Simulation summary

Sc4InC2S in No. 187 was studied in DFT (PBEsol), where its frequency of the lowest Γ-point optical mode (negative values denote imaginary frequencies) equals 64.21 1/cm, its phonon contribution to the basal-plane electrical resistivity at room temperature equals 27.48 micro-ohm cm, its c-axis resistivity due to electron-phonon scattering at room temperature equals 2061 micro-ohm cm, its electron-phonon interaction constant lambda equals 0.277 and its 300 K electron mean free path equals 8.147 nm. C12H32S2Si4 in No. 2 was studied in r²SCAN+rVV10, where its ⟨q_Bader⟩(Si) equals 2.16 e, its ⟨q_Bader⟩(C) equals -0.79 e, its ⟨q_Bader⟩(H) equals 0.03 e and its ⟨q_Bader⟩(S) equals -0.01 e.